{"formula": "TaCo4Rh", "sg": "F-43m", "xc": "r²SCAN", "states at Fermi level with spin-orbit coupling [per eV per atom]": 1.01, "cohesive energy with spin-orbit coupling [eV/atom]": 5.38}
{"formula": "Pd4Hf3Mg", "sg": "P4/mmm", "xc": "r²SCAN", "states at Fermi level with spin-orbit coupling [per eV per atom]": 0.72}
{"formula": "Sr2C2At", "sg": "C2/c", "xc": "r2SCAN+rVV10", "states at Fermi level with spin-orbit coupling [per eV per atom]": 0.52}
{"formula": "Pt4RhLa7", "sg": "Cm", "xc": "r²SCAN", "states at Fermi level with spin-orbit coupling [per eV per atom]": 0.70, "cohesive energy with spin-orbit coupling [eV/atom]": 5.39}
{"formula": "GaZn2Ir4Ti", "sg": "P4/mmm", "xc": "r²SCAN", "states at Fermi level with spin-orbit coupling [per eV per atom]": 0.18}
{"formula": "SnRh6Mn5", "sg": "Immm", "xc": "r²SCAN", "states at Fermi level with spin-orbit coupling [per eV per atom]": 0.43}
{"formula": "Au3La2Sr", "sg": "Cmmm", "xc": "r²SCAN", "states at Fermi level with spin-orbit coupling [per eV per atom]": 0.73}
{"formula": "AuCuCa2As2", "sg": "P-6m2", "xc": "r²SCAN", "states at Fermi level with spin-orbit coupling [per eV per atom]": 0.016}
{"formula": "tin monosulfide (SnS)", "sg": "P6_3mc", "xc": "r2SCAN+rVV10", "states at Fermi level with spin-orbit coupling [per eV per atom]": 0.02}
{"formula": "Pt3Pd4Rh", "sg": "Pmm2", "xc": "r²SCAN", "states at Fermi level with spin-orbit coupling [per eV per atom]": 1.43}
{"formula": "W2CrIr9", "sg": "P4/mmm", "xc": "r²SCAN", "states at Fermi level with spin-orbit coupling [per eV per atom]": 0.51, "cohesive energy with spin-orbit coupling [eV/atom]": 6.66}
{"formula": "La2MgCBi", "sg": "P4/mmm", "xc": "r2SCAN+rVV10", "states at Fermi level with spin-orbit coupling [per eV per atom]": 0.38}
{"formula": "silver indium telluride (AgInTe2)", "sg": "R3m", "xc": "r2SCAN+rVV10", "states at Fermi level with spin-orbit coupling [per eV per atom]": 0.10}
{"formula": "Hg6As2IBr2", "sg": "P-1", "xc": "r2SCAN+rVV10", "states at Fermi level with spin-orbit coupling [per eV per atom]": 0.14}
{"formula": "Y6ZnSb2", "sg": "P-62m", "xc": "r2SCAN+rVV10", "states at Fermi level with spin-orbit coupling [per eV per atom]": 0.40}
{"formula": "Y12Pd6Sn", "sg": "Im-3", "xc": "r²SCAN", "states at Fermi level with spin-orbit coupling [per eV per atom]": 0.66}
{"formula": "Au2PdSr3", "sg": "Cmmm", "xc": "r²SCAN", "states at Fermi level with spin-orbit coupling [per eV per atom]": 0.52}
{"formula": "ZnPt5P", "sg": "P4/mmm", "xc": "r²SCAN", "states at Fermi level with spin-orbit coupling [per eV per atom]": 0.43, "cohesive energy with spin-orbit coupling [eV/atom]": 4.80}
{"formula": "SnNi2Sr", "sg": "P6_3/mmc", "xc": "r²SCAN", "states at Fermi level with spin-orbit coupling [per eV per atom]": 0.58}
{"formula": "NiTa2As", "sg": "Amm2", "xc": "r²SCAN", "states at Fermi level with spin-orbit coupling [per eV per atom]": 0.43}
{"formula": "MgAg3Au2", "sg": "Cmmm", "xc": "r²SCAN", "states at Fermi level with spin-orbit coupling [per eV per atom]": 0.27}
{"formula": "SnZnSc2", "sg": "P4/mmm", "xc": "r²SCAN", "states at Fermi level with spin-orbit coupling [per eV per atom]": 0.57}
{"formula": "AuSb3", "sg": "Cmmm", "xc": "r2SCAN+rVV10", "states at Fermi level with spin-orbit coupling [per eV per atom]": 0.45}
{"formula": "Ga3Zr5Hf", "sg": "P6_3/mcm", "xc": "r²SCAN", "states at Fermi level with spin-orbit coupling [per eV per atom]": 0.90}